DFT results

1. Sn3PbGe4Si4 (P1): WC (remark: doubtful: it includes the strain energy of another functional's geometry) SnGeSi–PbGeSi mixing energy (C2/m endmembers as reference) 4.231 meV/atom